DFT results

crystal; space group; system; theory; remark; result
Fe4PtZr; F-43m, cubic; -; DFT-r2SCAN; -; "Bader partial charge averaged over Zr sites 1.64 e; Bader partial charge averaged over Fe sites -0.10 e; Bader partial charge averaged over Pt sites -1.25 e"
AuPSr2; P2_1/m, monoclinic; -; r2SCAN+rVV10; -; cV(298 K) 0.240 kJ/(kg K)
Ba2LaO6Rh(110) surface; Fm-3m, cubic; 12.0 Å thin film; BLYP; -; work function 3.40 eV
CuTa4; Fmmm, orthorhombic; -; DFT-r2SCAN; -; V/N 16.8 Å^3/atom
Ag8Ga7SbO16; R-3m; no spin; DFT-HSE06; -; calculated bandgap 0.00 eV
Ti2MoAl; Ama2; -; PET-MAD-S 1.6 (machine-learned potential); without LO-TO splitting; highest optical phonon frequency at Γ 323 cm⁻¹
GdIn3; Pm-3m, cubic; -; DFT-r2SCAN; -; V/N 24.8 Å^3/atom
InSb2Te4; R-3m, rhombohedral; -; r2SCAN+rVV10; -; net spin moment 0.00 μB per atom
K4MnO4; P-1, triclinic; -; r2SCAN with spin–orbit coupling; -; orbital moment of Mn with magnetisation in the [1 0 −0.14] direction -0.029 μ_B
C4H14Na2O9S4; Pc, monoclinic; -; r2SCAN+rVV10; -; "hull distance 80 meV per atom; cohesive energy per atom 4.02 eV/atom; D_calc 1.89 g/cm^3"
F6GeNaTl; P312, trigonal; -; r2SCAN shifted to the HSE06 gap; -; "long-wavelength refractive index 1.49; high-frequency dielectric constant 2.21; index of refraction at 589 nm 1.50; birefringence in the long-wavelength limit 0.002; birefringence (λ = 589 nm) 0.002; νd 46"
GaPd6Sb2; P-62m, hexagonal; -; DFT-r2SCAN; -; "ratio of absorption cross-section to particle volume for a small sphere suspended in water at wavelengths of 400 to 700 nm 17 μm²/μm³; ratio of absorption cross-section to particle volume for a small sphere suspended in water at wavelengths of 700 to 1350 nm 4.8 μm²/μm³"
AgB2CuF8; P-3m1, trigonal; -; DFT-r2SCAN; -; "hull distance 65 meV per atom; cohesive energy per atom 4.61 eV/atom; D_calc 3.62 g/cm^3"
AuI6Pu; P-1, triclinic; -; r2SCAN+rVV10; -; E_f -0.70 eV/atom
BiO6ScSr2; P2_1/c, monoclinic; -; r2SCAN's harmonic phonons; -; "ΔEg(ZPR) at fixed lattice constants with r²SCAN phonons -570 meV; vibrational correction to Eg at 300 K and fixed lattice constants from r2SCAN lattice dynamics -688 meV"
I12PtTb7; R-3, rhombohedral; -; r2SCAN+rVV10; -; V/N 36.5 Å^3/atom
AgK3S2; R-3c, rhombohedral; -; r2SCAN with spin–orbit coupling; -; "spin splitting of the valence band 0.00 meV; linear-in-k valence-band spin-splitting parameter 0.00 eV Å; spin splitting ΔCB 0.00 meV; conduction band spin splitting parameter αc 0.00 eV Å"
MgV6O15; Cm; (201) surface, ending in O over V; DFT-r2SCAN; -; work function 6.39 eV
Lu2PoO2; I4/mmm; -; r2SCAN shifted to the HSE06 gap with spin–orbit coupling; -; "calculated absorption onset relative to the band gap 0.79 eV; optical absorption edge at 10 μm⁻¹ (direct transitions only) 2.51 eV; absorption coefficient at 589 nm from direct transitions 5.5 per μm; theoretical maximum power conversion efficiency of a 0.5 μm thick solar cell from direct absorption 10.6 %"
NiGa2S4; C2; -; DFT-r2SCAN; -; "average Bader volume of Ni 13.0 Å³; average Bader volume of Ga 12.4 Å³; average Bader volume of S 26.4 Å³"
Cu3Ir2Zn3; Pmmm, orthorhombic; -; DFT-r2SCAN; -; "average Bader volume of Ir 18.3 Å³; average Bader volume of Cu 11.4 Å³; average Bader volume of Zn 10.6 Å³"
BO3PSr3; P6_3/mmc, hexagonal; C at the P position; r2SCAN with HSE06 band edges; -; free-to-bound emission linewidth at 300 K (hole capture in charge state -1) 0.44 eV
GdGeRu; Pnma, orthorhombic; -; DFT-r2SCAN; -; "local magnetic moment on Gd 7.11 μ_B; local magnetic moment on Ru -0.06 μ_B"
RbTaO3; R-3; -; DFT-HSE06; -; calculated bandgap 6.07 eV